{"compound": "RbLaO(CO3)", "space_group": "P-6m2", "system": "(0001) slab", "method": "r²SCAN", "specific surface energy [J/m^2]": 0.65}
{"compound": "EuTi(BO3)2", "space_group": "R-3", "method": "r²SCAN", "μ_Eu [μ_B]": 6.59, "μ_Ti [μ_B]": 0.20}
{"compound": "GeAt4O12", "space_group": "P-1", "system": "Ni on At's site, site 2i at 0.01 0.72 0.33", "method": "HSE06", "charge-state transition level (+/0) referenced to the VBM [eV]": 0.68, "charge-state transition level (+/0) under the CBM [eV]": 2.62, "charge-state transition level (0/3-) referenced to the VBM [eV]": 1.56, "charge-state transition level (0/3-) under the CBM [eV]": 1.74, "charge-state transition level (3-/4-) referenced to the VBM [eV]": 2.89, "charge-state transition level (3-/4-) under the CBM [eV]": 0.42}
{"compound": "strontium selenite (SrSeO3)", "space_group": "Pnma", "system": "(011) slab, outermost layer O, subsurface Sr, from the bulk band edges", "method": "HSE06", "surface ionisation energy [eV]": 6.84}
{"compound": "Pd4Cu5Si", "space_group": "P-1", "method": "r²SCAN", "plasma frequency [eV]": 5.26, "rms Fermi velocity ⟨v_F²⟩^(1/2) [×10⁵ m/s]": 7.26, "product of resistivity and mean free path [×10⁻¹⁶ Ω m²]": 13.6, "ω_p,min [eV]": 4.21, "maximum Drude plasma frequency [eV]": 6.34, "ρλ product along the best axis [×10⁻¹⁶ Ω m²]": 9.66}
{"compound": "ScIn2YN4", "space_group": "C2/m", "method": "PBEsol", "low-frequency dielectric constant": 48.5}
{"compound": "TaO2(100)/cubic HfO2(110) contact, coincidence cell 3", "method": "r²SCAN+rVV10 with HSE06 band edges", "remark": "this method failed a lab check: a barrier's change between two metals on one substrate", "electron injection barrier [eV]": 0.567, "hole injection barrier [eV]": 4.87}
{"compound": "Na3MnOS3", "space_group": "Cmc2_1", "method": "r²SCAN", "net magnetic moment μ [μ_B/atom]": 0.25}
{"compound": "c-BN(110)/Bi2S3(100) stack", "method": "r²SCAN+rVV10", "work per unit area to separate the interface into two free surfaces [J/m^2]": 0.438, "shortest film–substrate distance [Å]": 2.07, "interfacial dipole [eV]": 0.823}
{"compound": "BaCa2(AsO4)2", "space_group": "R-3", "method": "r²SCAN", "formation energy per atom [eV per atom]": -2.49}
{"compound": "PbHfGeO5", "space_group": "C2/c", "method": "r²SCAN", "average Bader volume per Pb atom [Å³]": 21.5, "average Bader volume per Hf atom [Å³]": 9.9, "average Bader volume per Ge atom [Å³]": 7.9, "average Bader volume per O atom [Å³]": 14.9}
{"compound": "La2Pt3CuSn4", "space_group": "P-4m2", "method": "r²SCAN", "ratio of absorption cross-section to particle volume for a small sphere suspended in water at wavelengths of 400 to 700 nm [μm²/μm³]": 20, "ratio of absorption cross-section to particle volume for a small sphere suspended in water at wavelengths of 700 to 1350 nm [μm²/μm³]": 7.9}
{"compound": "C13H11IN2O4S", "space_group": "P-1", "method": "r²SCAN+rVV10", "V_zz at the S nucleus [×10²¹ V/m²]": 5.70, "EFG asymmetry (S)": 0.09, "magnitude of C_Q(S) [MHz]": 9.56, "highest ν_NQR(S) [MHz]": 4.79, "V_zz at the I nucleus [×10²¹ V/m²]": 107, "EFG asymmetry (I)": 0.09}
{"compound": "Pt2NiAl", "space_group": "P4/mmm", "method": "r²SCAN + spin-orbit coupling", "orbital contribution to the Ni magnetic moment with spins oriented along the c axis [μ_B]": 0.014, "orbital moment of Pt for a-axis magnetisation [μ_B]": 0.030}
{"compound": "Y3Ni2Si2", "space_group": "Pbcm", "system": "no spin", "method": "r²SCAN", "formation energy per atom [eV per atom]": -0.74}
{"compound": "CsScP2S7", "space_group": "C2", "system": "start: r²SCAN", "method": "G0W0@r²SCAN", "minimum direct G0W0 band gap (r2SCAN starting point) [eV]": 4.07, "difference between the direct and fundamental band gaps (G0W0 from r2SCAN) [eV]": 0.00}
{"compound": "La2ScPd4Al3", "space_group": "P-4m2", "method": "r²SCAN", "real part of the relative permittivity at 633 nm": -6.2, "imaginary relative permittivity (2nk) at 633 nm": 13}
{"compound": "Y3AlO6", "space_group": "Cmc2_1", "method": "GW (G0W0@r²SCAN)", "calculated VBM–CBM gap [eV]": 6.74}
{"compound": "selenium (Se)", "space_group": "Pm-3m", "system": "(111) slab, 9.7 Å film", "method": "PBEsol", "work function [eV]": 5.84, "measured": "Se (gray, P3121): work function = 5.9 eV (listed as electronic, not thermal, work function)"}
{"compound": "Hf2TaNbGe2", "space_group": "P-4m2", "method": "optB86b-vdW", "formation energy per atom [eV per atom]": -0.59}
{"compound": "Ag5CuF8", "space_group": "I-4", "method": "r²SCAN and HSE06", "remark": "signs depend on the cell's orientation", "piezoelectric coefficient d14 [pC/N]": -1.9, "piezoelectric coefficient d15 [pC/N]": -4.2, "piezoelectric coefficient d31 [pC/N]": -10.5, "piezoelectric coefficient d36 [pC/N]": -1.2}
{"compound": "Li3La2AlSn4", "space_group": "P-4m2", "system": "Sn-119 Mossbauer data", "method": "r²SCAN", "⟨δ⟩ relative to CaSnO3 or SnO2 [mm/s]": 1.93}
{"compound": "amorphous Ta55Nb45 oxide", "method": "r²SCAN+rVV10", "remark": "a learned potential made the glass; the cells have voids", "density [g/cc]": 5.71}
{"compound": "Ni2RuIr", "space_group": "I-4m2", "method": "r²SCAN", "real part of the relative permittivity at 633 nm": -26, "imaginary relative permittivity (2nk) at 633 nm": 53}
{"compound": "RbSrMoF6", "space_group": "Imma", "method": "r²SCAN+U", "electron DOS mass m_de [m_e]": 1.1, "CB effective density of states at room temperature [cm^-3]": 2.8e+19, "splitting between the lowest CB and the next like-spin CB [eV]": 0.74, "energy offset to the CBM of the other spin channel [eV]": 0.17, "valence band DOS mass [m_e]": 25, "effective DOS N_v (T = 300 K) [cm^-3]": 3.2e+21}
{"compound": "orthorhombic BaCl2", "space_group": "Pnma", "system": "(001) surface", "method": "r²SCAN+rVV10", "specific surface energy [J/m^2]": 0.43}
{"compound": "KGdO2", "space_group": "R-3m", "method": "r²SCAN", "average spin moment per Gd atom including induced moments [μ_B]": 7}
{"compound": "BaSrPbF6", "space_group": "Imm2", "method": "HSE06", "calculated VBM–CBM gap [eV]": 6.35}
{"compound": "Mn2Pd2Ni3", "space_group": "C2/m", "method": "v2-sregTM", "electronic DOS in a window of about ±0.2 eV centered on the Fermi energy [states/eV per atom]": 0.687, "spin polarization P close to the Fermi level [%]": -47.41, "maximum atom-resolved spin moment [μ_B]": 3.601}
{"compound": "TiZnO3/4H-SiC gate stack", "method": "r²SCAN", "remark": "a learned potential made the glass", "dielectric film density [g/cc]": 4.268, "high-frequency dielectric constant of the insulator": 4.369}
{"compound": "Nb3Pt2N", "space_group": "P4_132", "method": "r²SCAN", "interband part of Im ε(ω) at a photon energy of 3 eV": 18, "interband part of Im ε(ω) at a photon energy of 5 eV": 10}
{"compound": "Cr5B3(112)/Sb2Te3(0001) stack", "method": "r²SCAN+rVV10", "remark": "this method failed a lab check: work of separation", "work per unit area to separate the interface into two free surfaces [J/m^2]": 2.78}